Simulation summary

Formula & Space group & Case & Functional & Remark & Result \\
\hline
tetragonal BaSr$_2$Al & P4mm & - & r2SCAN & - & plasma energy ħω_p 2.09 eV; r.m.s. Fermi speed 4.11 ×10⁵ m/s; bulk resistivity × electron mean free path 52.9 ×10⁻¹⁶ Ω m²; min. plasma freq. 0.34 eV; Drude plasma energy (maximum over directions) 2.55 eV; product of resistivity and electron mean free path along the most favourable axis 35.8 ×10⁻¹⁶ Ω m² \\
monoclinic Na$_2$Cu$_2$ZrSe$_4$ & C2/m & - & r2SCAN & - & plasma energy ħω_p 0.45 eV; r.m.s. Fermi speed 1.87 ×10⁵ m/s; bulk resistivity × electron mean free path 495 ×10⁻¹⁶ Ω m²; min. plasma freq. 0.25 eV; Drude plasma energy (maximum over directions) 0.65 eV; product of resistivity and electron mean free path along the most favourable axis 262 ×10⁻¹⁶ Ω m² \\
hexagonal YCuO$_2$(10$\bar{1}$0) deposited on rhombohedral NaErS$_2$(0001) & - & - & r2SCAN+rVV10 with HSE06 band edges & 4f levels left out & ΔE$_v$ (YCuO$_2$ relative to NaErS$_2$) -1.41 eV; ΔE$_c$ (YCuO$_2$ relative to NaErS$_2$) -0.617 eV \\
Sr2HfIrO6 & Fm-3m & - & r2SCAN & - & Re ε$_r$ at 633 nm wavelength 3.8; imaginary part of the dielectric function at 633 nm 0.06 \\
AgReO4 & Pmn21 & - & r2SCAN & - & a-axis hole mass m$_h$,a 2.5 mₑ; hole effective mass along the b axis 2.7 mₑ; hole effective mass along [001] 5.2 mₑ \\
monoclinic YPt$_8$Sb$_2$ & C2/m & - & r2SCAN & - & 5p orbital population per Sb atom (occupied states) 3.2; centre of gravity of the occupied Sb 5p states with respect to the Fermi energy -5.11 eV \\
Sr2PtCoSi2 & P-4m2 & +1.6% biaxial strain in the (001) plane, other dimensions held & r2SCAN & - & near-Fermi-level density of states (DOS, window half-width ≈ 0.2 eV) 0.596 states/eV per atom; mean biaxial stress (tension positive) 1.767 GPa \\
SrLaBi2S6 & P21/c & (001) surface, ending in Bi (out of BiS) over S, S (out of BiS) and Sr & r2SCAN+rVV10 & - & theoretical band gap at the surface 0.00 eV \\
Rb2HgNp3S8 & R3m & - & r2SCAN+rVV10 & - & spacing between the uppermost valence band and the next one of like spin 0.01 eV \\
monoclinic TiMoReS$_6$ & Cm & - & r2SCAN+D3(BJ) & - & lattice constant a 15.27 Å; lattice parameter b 3.188 Å; cell length c 7.088 Å; crystal density 5.384 g/cm^3; average nearest-neighbor distance ⟨d$_{NN}$⟩ 2.385 Å; β angle of the conventional unit cell 111.0 ° \\
hexagonal Ba$_3$Sr$_3$Ca & P6$_3$/m & - & r2SCAN & - & shear elastic modulus 7.3 GPa; Young's modulus 17.9 GPa; Poisson ratio 0.23; crystal density 2.91 g/cm^3; bulk modulus under hydrostatic loading 10.9 GPa; universal anisotropy index A^U 0.31 \\
tetragonal La$_4$Bi$_3$Te & I4/mmm & Fe dopant on a Bi site (site 1 of 2), 1 out of 12 & r2SCAN & - & lattice constant a 6.591 Å; cell length c 13.20 Å; avg. dopant–NN distance (6 neighbors) 2.965 Å; relative change in mean atomic volume -1.150 % \\